Crystal & Symmetry & Method & Conventional cell volume [Å³] & Number of atoms in the cell \\
\hline
NbS2Cl2 & C2/m & r2SCAN+D4 & 440.4 & 20 \\